First-principles data

KS (dipotassium disulfide) (space group P-6m2) was studied in DFT-LDA, where its conventional cell volume equals 110.8 Å³ and its number of atoms in the cell equals 4.
Within r²SCAN, β-dicalcium silicate is found to have a conventional cell volume (28 atoms) of 342.7 Å³.
Ti6Ga2O (space group Fm-3m) was studied in r²SCAN, where its conventional cell volume equals 529.7 Å³, its number of formula units Z equals 4 and its volume per atom equals 14.71 Å³.
Within r²SCAN, CoNi3Cu4 (space group R3m) is found to have a conventional cell volume (hexagonal axes) of 264.2 Å³, a number of atoms in the cell of 24 and a volume per atom of 11.01 Å³.
CdReO4I (space group C2/m) was studied in r²SCAN, where its conventional cell volume equals 651.6 Å³, its number of atoms in the cell equals 28 and its volume per atom equals 23.27 Å³.
Within HSE, Ti5C2N3 (space group Immm) is found to have a conventional cell volume (20 atoms) of 191.3 Å³.
Within r²SCAN, HfZrTa2Nb2 (space group Cm) is found to have a conventional cell volume (12 atoms) of 232.7 Å³.
VFeCoIn (space group F-43m) was studied in DFT-LDA (remark: not the ground state), where its conventional cell volume equals 199.4 Å³ and its number of formula units Z equals 4.
NbMn2 Laves phase was studied in GGA-PBEsol, where its conventional cell volume (12 atoms) equals 152.6 Å³.
NbWMo2S8 (space group Pmm2) was studied in rev-vdW-DF2, where its conventional cell volume (Z = 1) equals 217.3 Å³ and its volume per atom equals 18.11 Å³.
PdPb2 (space group I4/mcm) was studied in BLYP, where its conventional cell volume equals 317.5 Å³, its number of atoms in the cell equals 12 and its volume per atom equals 26.46 Å³.
Within TM, Ta3Co5 (space group Cmmm) is found to have a conventional cell volume of 205.6 Å³, a number of atoms in the cell of 16 and a volume per atom of 12.85 Å³.